Computed values

Within Stillinger-Weber (force field), Cd2HgS2Se in Cm is found to have a cell volume V (Z = 2) of 310.3 Å³.
Within DFT-HSE06, orthorhombic magnesium azide in Fddd is found to have a unit cell volume (Z = 8) of 1130 Å³.
Cd3Zn3S2Te4 in Cm was studied in MACE-MPA-0 (machine-learned potential), where its unit cell volume (Z = 2) equals 713.7 Å³.
tetragonal Ag2AsPN4 in I-4 was studied in vdW-DF3-opt1, where its cell volume V equals 189.1 Å³ and its number of formula units Z equals 2.